| Formula | Symmetry | Theory | Mean atomic volume [Å^3/atom] |
|---|---|---|---|
| Na7Mn2Cl8F3 | Cmcm | r2SCAN+U | 21.2 |